KCuScF6 (space group C2, No. 5) was studied in r2SCAN meta-GGA, where its saturation magnetisation μ_0M_s equals 0.081 T.

Within r2SCAN meta-GGA, U2Mo3Ge4 (space group P21/c) is found to have a saturation magnetisation μ_0M_s of 0.32 T and a spin polarization P at the Fermi energy of 20 %.

Within r2SCAN+rVV10, C10H8Br2CuN2 (space group C2/c, No. 15) is found to have a saturation magnetisation μ_0M_s of 0.045 T.

Mn17S18 (space group R-3m, No. 166) was studied in r2SCAN meta-GGA, where its saturation magnetisation μ_0M_s equals 0.068 T and its spin polarization P at the Fermi energy equals 48 %.

Within r2SCAN meta-GGA, CuPd2PtO6 (space group Cmmm, No. 65) is found to have a saturation magnetisation μ_0M_s of 0.093 T and a spin polarization P at the Fermi energy of -36 %.

Co2Pd3 (space group R-3m, No. 166) was studied in r2SCAN meta-GGA, where its saturation magnetisation μ_0M_s equals 0.83 T and its spin polarization P at the Fermi energy equals -66 %.

Within r2SCAN+U, Cu2TiV3(PO4)6 (space group P1, No. 1) is found to have a saturation magnetisation μ_0M_s of 0.081 T and a spin polarization P at the Fermi energy of 100 %.

Within r2SCAN meta-GGA, RbGdP4O12 (space group P2_1/c, No. 14) is found to have a saturation magnetisation μ_0M_s of 0.33 T.